First-principles data

Task: estimate the r2SCAN with HSE06 band edges result for As on Si's site in Bi2Si2O7 (C2/m).
Answer: charge-state transition level (+1/−1) referenced to the VBM 2.15 eV and charge-state transition level (+1/−1) under the CBM 1.33 eV

Task: estimate the r2SCAN result for InF2 (C2/m).
Answer: electron effective mass 0.58 m_e